With PBE, we obtain for orthorhombic ZnIn2S4 (Cmmm) a volume of the unit cell (14 atoms) of 304.2 Å³.